Calculated properties

formula; space group; theory; remark; result
trigonal CdHgZn4Te6; P3m1; r2SCAN meta-GGA; -; cell volume (Z = 1) 369.8 Å³
orthorhombic indium(II) selenide (InSe); Pnnm; DFT (PBEsol); -; "cell volume (Z = 4) 204.1 Å³; volume per atom 25.51 Å³"
hexagonal V3Mn3B2C; P-62m; DFT (PBE); -; cell volume (Z = 1) 84.60 Å³
HfTiTa2Si8; Cm; MACE-MPA-0 (machine-learned potential); -; "cell volume 357.7 Å³; number of atoms in the cell 24"
A15 V3Si; Pm-3n; PET-OMat (a learned potential that was trained on PBE), at its own relaxed structure and not DFT's; -; "cell volume (8 atoms) 103.9 Å³; volume per atom 12.99 Å³"
Lu2ZrSb2; P4/nmm; r²SCAN+rVV10; -; "cell volume 256.9 Å³; number of formula units Z 2"
orthorhombic Cd3PAs; Pmm2; DFT (PBEsol); -; cell volume (5 atoms) 120.9 Å³
K3RhO4; I-42m; r2SCAN meta-GGA; -; cell volume (16 atoms) 293.4 Å³
cubic disodium telluride (Na2Te); Fm-3m; DFT (PBE); -; "cell volume 397.4 Å³; number of atoms in the cell 12"
TiRuNbN3; P3m1; SCAN; -; cell volume (6 atoms) 60.89 Å³
orthorhombic AlBN2; Amm2; DFT-LDA; -; "cell volume (Z = 6) 241.4 Å³; volume per atom 10.06 Å³"
monoclinic Ag2Ga2GeO6; C2/m; MACE-MPA-0 (machine-learned potential); -; cell volume (22 atoms) 293.4 Å³
rhombohedral CdBiSbTe; R3m; HSE06 hybrid DFT; -; cell volume (hexagonal axes, Z = 3) 475.3 Å³
K2AgAuSe2; P-6m2; WC; -; "cell volume 161.1 Å³; number of atoms in the cell 6; volume per atom 26.85 Å³"
zinc blende ZnS; F-43m; r2SCAN meta-GGA; -; "cell volume (8 atoms) 156.5 Å³; volume per atom 19.56 Å³"
hexagonal Sc3Ni2Si4; P-62m; DFT (PBE); -; cell volume (9 atoms) 143.3 Å³
tetragonal GeSb2Se2Te2; I-4m2; PET-OMAD-S (machine-learned potential); -; "cell volume 399.4 Å³; number of formula units Z 2"
CoPdSi2; P4mm; r2SCAN meta-GGA; -; cell volume (4 atoms) 50.33 Å³
orthorhombic SiSSe; Cmmm; SevenNet-l3i5+D3(BJ) (machine-learned potential); doubtful: it relaxed to a cell whose proportions differ from the given one's by over 8%; "cell volume 299.5 Å³; number of formula units Z 4; volume per atom 24.96 Å³"
orthorhombic TiPdSi; Pnma; DFT (PBEsol); -; "cell volume 173.4 Å³; number of atoms in the cell 12"
rhombohedral PuBN2; R-3c; r2SCAN meta-GGA; -; cell volume (hexagonal axes, 72 atoms) 858.2 Å³
hexagonal LuNb4Se8; P63/mmc; r²SCAN+rVV10; -; "cell volume 580.8 Å³; number of formula units Z 2"
monoclinic Ca2SbN3; C2/m; r2SCAN meta-GGA; -; "cell volume 321.1 Å³; number of atoms in the cell 24"
Mg2CoCuO6; R3; DFT (PBEsol); doubtful; "cell volume (hexagonal axes) 281.2 Å³; number of atoms in the cell 30"
rhombohedral Ba2SrUO6; R-3; r2SCAN meta-GGA; -; "cell volume (hexagonal axes) 523.1 Å³; number of atoms in the cell 30"
MgCrNb2O6; R3; r2SCAN meta-GGA; -; "cell volume (hexagonal axes) 324.6 Å³; number of formula units Z 3"
tetragonal Tl2SBr2Cl4; I4/mmm; PET-OMAD-S (machine-learned potential); -; "cell volume 465.5 Å³; number of formula units Z 2"
orthorhombic HfRhPb; Pnma; HSE06 hybrid DFT; -; "cell volume (12 atoms) 240.6 Å³; volume per atom 20.05 Å³"
orthorhombic Rb2ICl; Amm2; PET-OMAD-S (machine-learned potential); -; "cell volume 993.8 Å³; number of formula units Z 6"
α-cristobalite silicon(IV) oxide; -; non-SCC DFTB (tight binding); -; "cell volume 162.2 Å³; number of atoms in the cell 12; volume per atom 13.52 Å³"
rhombohedral SnGe5C2; R3m; GFN1-xTB (tight binding); -; "cell volume (hexagonal axes) 466.1 Å³; number of atoms in the cell 24"
monoclinic Na5AcO4; C2/m; r2SCAN meta-GGA; -; "cell volume (Z = 2) 293.4 Å³; volume per atom 14.67 Å³"